DFT results

[DFT (r2SCAN)] Ca2Pd3Al4Si (P-4m2): energy above hull = 112 meV/atom, cohesive energy = 4.23 eV/atom, states at Fermi level = 0.42 per eV per atom, unenhanced Sommerfeld coefficient = 9.9 mJ/(mol K²), density = 4.74 g/cm³
[DFT (r2SCAN)] Ba2Pd3AuSn4 (P-4m2, #115): energy above hull = 7 meV/atom, cohesive energy = 4.00 eV/atom, states at Fermi level = 0.50 per eV per atom, unenhanced Sommerfeld coefficient = 11.7 mJ/(mol K²), density = 8.45 g/cm³, formation energy with spin-orbit coupling = -0.719 eV/atom
[r²SCAN+rVV10] La2RuSi (R3m, #160): energy above hull = 122 meV/atom, cohesive energy = 5.53 eV/atom, states at Fermi level = 0.71 per eV per atom, unenhanced Sommerfeld coefficient = 6.68 mJ/(mol K²), density = 5.82 g/cm³
[r²SCAN+rVV10] K3Y2PaTe6 (C2/m): energy above hull = 21 meV/atom, cohesive energy = 4.26 eV/atom, states at Fermi level = 0.48 per eV per atom, unenhanced Sommerfeld coefficient = 13.6 mJ/(mol K²), density = 5.06 g/cm³, formation energy with spin-orbit coupling = -1.466 eV/atom